Q: What Sommerfeld coefficient has been measured for Cd (P63/mmc, A3)?
A: 0.69 mJ/(mol K²).

Task: give the experimental result for Al.
Answer: Sommerfeld coefficient 1.4 mJ/(mol K²)

Task: give the experimental result for Au (fcc).
Answer: Sommerfeld coefficient 0.69 mJ/(mol K²)

Q: What Sommerfeld coefficient has been measured for Nb0.4Mo0.6 (bcc)?
A: 1.6 mJ/(mol K²).

Q: What Sommerfeld coefficient has been measured for CeCu3Ga2 (1.45 K)?
A: 732 mJ/(mol K²).